## BaCd2(AsO4)2 [R-3, No. 148]
r2SCAN results
volume of the conventional unit cell (hexagonal axes): 547.6 Å³
number of formula units Z: 3

## Nb2Ir2GaBi [I-42d, No. 122]
vdW-DF2 results
volume of the conventional unit cell: 516.0 Å³
number of formula units Z: 4

## Cr3Re7 [P3m1, No. 156]
MACE-MPA-0 (machine-learned potential) results
volume of the conventional unit cell: 142.8 Å³
number of formula units Z: 1

## Cs2CaTe2 [Ibam, No. 72]
r2SCAN+rVV10 results
volume of the conventional unit cell: 981.6 Å³
number of atoms in the cell: 20

## Al2NP [R3m, No. 160]
PET-MAD-S 1.6 (machine-learned potential) results
volume of the conventional unit cell (hexagonal axes): 178.7 Å³
number of atoms in the cell: 12

## Ca2SbF [P4/mmm]
PBEsol results
volume of the conventional unit cell: 96.52 Å³
number of formula units Z: 1

## CsRb(BH4)2 [R-3m]
r2SCAN results
volume of the conventional unit cell (hexagonal axes): 544.7 Å³
number of atoms in the cell: 36

## BaSrCrTaO6 [F-43m, No. 216]
HSE06 results
remark: not the ground state
volume of the conventional unit cell (40 atoms): 504.9 Å³

## CuWO3F2 [P21/m, No. 11]
PET-OMat-S (machine-learned potential) results
volume of the conventional unit cell (Z = 2): 189.9 Å³

## half-Heusler TiNiSn
r2SCAN+rVV10 results
volume of the conventional unit cell: 204.1 Å³
number of atoms in the cell: 12
volume per atom: 17.01 Å³

## YSc3Ga2N6 [P3m1, No. 156]
r2SCAN results
volume of the conventional unit cell: 134.9 Å³
number of atoms in the cell: 12
volume per atom: 11.25 Å³

## LaCo2Zn2 [I4/mmm]
HSE06 results
remark: doubtful: a missing or small moment may come from starting with too little spin, or none
volume of the conventional unit cell: 168.1 Å³
number of atoms in the cell: 10